Computed values

With r2SCAN+rVV10 shifted to the HSE06 gap, we obtain for C15H10Cl2N4O2 (P-1) a refractive index at long wavelengths of 1.82, an electronic permittivity of 3.30, a refractive index at 589 nm of 1.88, a birefringence at long wavelengths of 0.313, a birefringence at 589 nm of 0.353 and a Abbe number of 18.